First-principles data

compound, symmetry, system, method, frequency below which heat is carried (50%) [cm-1], frequency below which heat is carried (90%) [cm-1]
monoclinic MgSnAsP, "Cc, no. 9", for T = 600 K, r2SCAN+rVV10, 39, 97
monoclinic RuAsTe, "P21/c, no. 14", for T = 300 K, r2SCAN, 78, 162
orthorhombic BaFe2Se3, "Pmc21, no. 26", for T = 300 K, r2SCAN+rVV10, 38, 196
Hf(SeO3)2, P21/c, at 300 K, r2SCAN, 45, 184
V2Si2O7, Fd-3m, at 300 K, r2SCAN+U, 145, 603
monoclinic Sr2Co(BO3)2, "C2/m, no. 12", for T = 600 K, r2SCAN+U, 72, 265
orthorhombic BiIn2SbO8, "Cmmm, no. 65", for T = 600 K, r2SCAN, 73, 207
monoclinic Ca2SnVO6, "P21/c, no. 14", for T = 600 K, r2SCAN+U, 87, 256
rhombohedral Sc2SiS, "R-3m, no. 166", for T = 600 K, r2SCAN, 131, 218
In2MoO6, P42/mnm, at 600 K, r2SCAN, 74, 195
α-BaZn2As2, -, for T = 300 K, r2SCAN, 39, 112
Y5Ru2O12, C2/m, at 300 K, r2SCAN, 69, 171
orthorhombic Y2ScSbO7, "Imma, no. 74", for T = 300 K, r2SCAN, 58, 353
zinc-blende BePo, -, for T = 600 K, r2SCAN, 54, 92
WMoSe2S2, P3m1, at 600 K, r2SCAN+rVV10, 91, 141